Ti4NbZn (space group C2/m) was studied in r²SCAN, where its d(log moment)/d(log volume) equals 5.46 and its modulus of hydrostatic compression equals 120 GPa. Within r²SCAN, Co24Pt5 (space group I-43m) is found to have a d(log moment)/d(log volume) of 0.46 and a modulus of hydrostatic compression of 223 GPa. Mn3Cu4Ge2 (space group P-62m) was studied in r²SCAN, where its d(log moment)/d(log volume) equals 0.57 and its modulus of hydrostatic compression equals 113 GPa. EuNiIO6 (space group P312) was studied in r²SCAN, where its d(log moment)/d(log volume) equals 0.04 and its modulus of hydrostatic compression equals 126 GPa. Mn4Ir7Ge6 (space group Im-3m) was studied in r²SCAN, where its d(log moment)/d(log volume) equals 0.33 and its modulus of hydrostatic compression equals 193 GPa. Within r²SCAN, ScZrMnCo3 (space group R3m) is found to have a d(log moment)/d(log volume) of 1.55 and a modulus of hydrostatic compression of 130 GPa. Within r²SCAN, Zr4CoSi (space group P4/mcc) is found to have a d(log moment)/d(log volume) of 2.59 and a modulus of hydrostatic compression of 124 GPa. AgPdSnS4 (space group Imma) was studied in r²SCAN, where its d(log moment)/d(log volume) equals 3.94 and its modulus of hydrostatic compression equals 80.5 GPa. Mg3Cr2Al18 (space group Fd-3m) was studied in r²SCAN, where its d(log moment)/d(log volume) equals 3.97 and its modulus of hydrostatic compression equals 87.5 GPa. Within r²SCAN, Ca2Ni4RhGe3 (space group P-4m2) is found to have a d(log moment)/d(log volume) of 20.5 and a modulus of hydrostatic compression of 112 GPa. Within r²SCAN, Zr2Fe2In (space group Cmmm) is found to have a d(log moment)/d(log volume) of 1.35 and a modulus of hydrostatic compression of 106 GPa. Sm2MnGa6 (space group Fm-3m) was studied in r²SCAN (remark: 4f moments left out), where its d(log moment)/d(log volume) equals 1.08 and its modulus of hydrostatic compression equals 80.4 GPa. Within r²SCAN, Co4Zn (space group I4/m) is found to have a d(log moment)/d(log volume) of 0.46 and a modulus of hydrostatic compression of 185 GPa. Na2CeCu2Te4 (space group C2/m) was studied in r2SCAN+rVV10, where its d(log moment)/d(log volume) equals 5.35 and its modulus of hydrostatic compression equals 27.9 GPa. EuRhSi3 (space group I4mm) was studied in r²SCAN, where its d(log moment)/d(log volume) equals 0.02 and its modulus of hydrostatic compression equals 113 GPa. Within r²SCAN, Co25Al4 (space group I-43m) is found to have a d(log moment)/d(log volume) of 0.69. Zr6FeAg2 (space group P-62m) was studied in r²SCAN, where its d(log moment)/d(log volume) equals 5.84 and its modulus of hydrostatic compression equals 102 GPa. Within r²SCAN, Ca8MgZn2 (space group C2/m) is found to have a d(log moment)/d(log volume) of 0.11 and a modulus of hydrostatic compression of 21.6 GPa. Within r²SCAN, ScHf4Co5 (space group P4/mmm) is found to have a d(log moment)/d(log volume) of 1.49 and a modulus of hydrostatic compression of 141 GPa. Within r²SCAN, HoFeC2 (space group Amm2) (remark: 4f moments left out) is found to have a d(log moment)/d(log volume) of 1.33 and a modulus of hydrostatic compression of 153 GPa. Within r²SCAN, Cr3Mn2Ga2 (space group R-3m) is found to have a d(log moment)/d(log volume) of 0.93 and a modulus of hydrostatic compression of 92.4 GPa. Within r²SCAN, Co7Pt (space group Fm-3m) is found to have a d(log moment)/d(log volume) of 0.39 and a modulus of hydrostatic compression of 209 GPa. Within r²SCAN, TiRu5Ga4 (space group P4/mmm) is found to have a d(log moment)/d(log volume) of 18.0 and a modulus of hydrostatic compression of 226 GPa. Within r²SCAN, Sc4TiAl3 (space group P4/mmm) is found to have a d(log moment)/d(log volume) of 0.57 and a modulus of hydrostatic compression of 79.6 GPa.